DFT results

Formula  Space group  Case  Theory  Remark  ZPL (e⁻ capture at q = 0) [eV]  Franck–Condon relaxation energy on electron trapping by the 0 charge state [eV]  Mean phonon energy ħω for electron capture at q = 0 [meV]  Lower bound to the Huang-Rhys S factor for electron capture at a centre in charge state 0  Classical electron capture barrier for charge state 0 [eV]  Luminescence peak if a centre of charge 0 captures an electron radiatively [eV]
S3Sr  Aea2, No. 41  nitrogen on the sulfur site, 8b (0.14, 0.17, 0.64)  r2SCAN+rVV10 with HSE06 band edges  further charges may be stable  0.98  0.44  48  9.3  0.17  0.54